Computed values

r2SCAN predicts that CrFe2Pd9 in P4/mmm has a resistivity–mean free path product along the worst axis of 17.5 ×10⁻¹⁶ Ω m² and a spin polarisation of the current of 43 %. r2SCAN predicts that Co3Ni12Rh in P4/mmm has a resistivity–mean free path product along the worst axis of 8.03 ×10⁻¹⁶ Ω m² and a spin polarisation of the current of 47 %. r2SCAN gives Sr6Pd2Pt in Pnnm a resistivity–mean free path product along the worst axis of 83.5 ×10⁻¹⁶ Ω m². r2SCAN predicts that MnFe14Ga in Cmmm has a resistivity–mean free path product along the worst axis of 13.9 ×10⁻¹⁶ Ω m² and a spin polarisation of the current of 63 %. r2SCAN predicts that ScPd2Au8 in C2/m has a resistivity–mean free path product along the worst axis of 18.5 ×10⁻¹⁶ Ω m². r2SCAN gives La2ScAl in P2_1/m a resistivity–mean free path product along the worst axis of 32.6 ×10⁻¹⁶ Ω m². r2SCAN predicts that Y2CoRhAl4 in Amm2 has a resistivity–mean free path product along the worst axis of 19.2 ×10⁻¹⁶ Ω m². r2SCAN gives MgIn2Sn3 in Cmmm a resistivity–mean free path product along the worst axis of 15.0 ×10⁻¹⁶ Ω m². r2SCAN predicts that La3OS2 in P-3m1 has a resistivity–mean free path product along the worst axis of 21.9 ×10⁻¹⁶ Ω m². r2SCAN gives Y2Zn7In in P-4m2 a resistivity–mean free path product along the worst axis of 13.7 ×10⁻¹⁶ Ω m². r2SCAN predicts that MnNi5Ge in P4/mmm has a resistivity–mean free path product along the worst axis of 11.1 ×10⁻¹⁶ Ω m² and a spin polarisation of the current of 47 %. r2SCAN predicts that MoPt6Cu in P4/mmm has a resistivity–mean free path product along the worst axis of 16.1 ×10⁻¹⁶ Ω m². r2SCAN gives YScCuAg in P4mm a resistivity–mean free path product along the worst axis of 20.5 ×10⁻¹⁶ Ω m². r2SCAN+rVV10 gives Ba2Ag3SnSb4 in P-4m2 a resistivity–mean free path product along the worst axis of 382 ×10⁻¹⁶ Ω m². r2SCAN gives Sc4Ti2N3S3 in C2/c a resistivity–mean free path product along the worst axis of 121 ×10⁻¹⁶ Ω m². r2SCAN gives SrZr3N4 in P6_3/mmc a resistivity–mean free path product along the worst axis of 27.1 ×10⁻¹⁶ Ω m². r2SCAN predicts that Ca3NiPt8 in R-3m has a resistivity–mean free path product along the worst axis of 34.2 ×10⁻¹⁶ Ω m². r2SCAN predicts that Y2Sn5 in Pmmn has a resistivity–mean free path product along the worst axis of 53.9 ×10⁻¹⁶ Ω m². r2SCAN gives Ca2Rh2Sb in C2/c a resistivity–mean free path product along the worst axis of 67.0 ×10⁻¹⁶ Ω m². r2SCAN gives Ca2Pt7Si12 in P-3 a resistivity–mean free path product along the worst axis of 40.7 ×10⁻¹⁶ Ω m². r2SCAN gives YHfNi2 in P4/mmm a resistivity–mean free path product along the worst axis of 13.5 ×10⁻¹⁶ Ω m². r2SCAN gives Mg3Ag2Zn5 in P-1 a resistivity–mean free path product along the worst axis of 19.7 ×10⁻¹⁶ Ω m². r2SCAN gives MgRh4B4 in P4_2/nmc a resistivity–mean free path product along the worst axis of 19.0 ×10⁻¹⁶ Ω m². r2SCAN predicts that Ni5PdZn6 in Cmmm has a resistivity–mean free path product along the worst axis of 15.1 ×10⁻¹⁶ Ω m². r2SCAN predicts that Pt4Cu3Al in I4/mmm has a resistivity–mean free path product along the worst axis of 12.1 ×10⁻¹⁶ Ω m². r2SCAN predicts that BaCoIrGe2 in I-4m2 has a resistivity–mean free path product along the worst axis of 38.3 ×10⁻¹⁶ Ω m². r2SCAN predicts that Y4PS3 in Cmmm has a resistivity–mean free path product along the worst axis of 17.2 ×10⁻¹⁶ Ω m². r2SCAN gives LaTiTeO6 in P312 a resistivity–mean free path product along the worst axis of 576 ×10⁻¹⁶ Ω m². r2SCAN predicts that Ta4Nb4W in I4/mmm has a resistivity–mean free path product along the worst axis of 8.36 ×10⁻¹⁶ Ω m². r2SCAN predicts that HfFe6Zn6 in Immm has a resistivity–mean free path product along the worst axis of 20.2 ×10⁻¹⁶ Ω m² and a spin polarisation of the current of 73 %. r2SCAN gives Ca8Pd2Au3 in Cmmm a resistivity–mean free path product along the worst axis of 35.6 ×10⁻¹⁶ Ω m². r2SCAN gives Ag7In4Ga in C2/m a resistivity–mean free path product along the worst axis of 22.2 ×10⁻¹⁶ Ω m².